First-principles data

HSE06 hybrid DFT run on Rh3NiZn4 (P4/mmm), Ga substituting for Zn (14-fold site), 12.5% Ga finished: density of states within about 0.4 eV of the Fermi level = 0.316 states/eV per atom
BEEF-vdW run on monoclinic Sc6SbSe5 (No. 12), Se-site S (site 1 of 3), 1 in 20 finished: density of states within about 0.4 eV of the Fermi level = 0.583 states/eV per atom
HISS run on monoclinic Ca2Au2AsP (No. 8) finished: density of states within about 0.4 eV of the Fermi level = 0.152 states/eV per atom, energy of mixing from CaAuAs and CaAuP in the P-6m2 structure = -0.019 meV/atom
DFT-LDA run on cubic NbCo7 (No. 225) finished: density of states within about 0.4 eV of the Fermi level = 1.408 states/eV per atom, spin polarisation near the Fermi level = -30.11 %, largest spin moment on one atom = 1.545 μB
r2SCAN meta-GGA run on Ge5Si3C6 (Cm), P substituting for Ge (site 4 of 5), 1 in 15 finished: density of states within about 0.4 eV of the Fermi level = 0.134 states/eV per atom
r²SCAN+rVV10 run on monoclinic Hf4S5Se2Te (No. 8) (remark: doubtful: the average over energy may be far from the value at the Fermi level itself, and can even change the other way) finished: density of states within about 0.4 eV of the Fermi level = 0.111 states/eV per atom
r²SCAN+SOC run on ScPd14Zn (P4/mmm), neutral Pd vacancy (site 5 of 5), 32-atom cell finished: density of states within about 0.4 eV of the Fermi level = 0.995 states/eV per atom
MS0 run on tetragonal Ti3Mo2Cu (No. 123) finished: density of states within about 0.4 eV of the Fermi level = 1.085 states/eV per atom
r²SCAN+rVV10 run on orthorhombic Fe12B5Si (No. 71), neutral B-on-Fe antisite (3-fold site), 36-atom cell finished: density of states within about 0.4 eV of the Fermi level = 0.542 states/eV per atom, spin polarisation near the Fermi level = -32.15 %, net spin moment of the cell = 52.02 μB, largest spin moment on one atom = 2.666 μB
SG4 run on rock-salt ZnTe (Fm-3m) finished: density of states within about 0.4 eV of the Fermi level = 0.448 states/eV per atom
WC run on monoclinic AuCu2NiSn2 (No. 12) finished: density of states within about 0.4 eV of the Fermi level = 0.362 states/eV per atom
DFT-LDA run on phi-Mn3Al10 finished: density of states within about 0.4 eV of the Fermi level = 0.508 states/eV per atom, spin polarisation near the Fermi level = 8.47 %, largest spin moment on one atom = 0.912 μB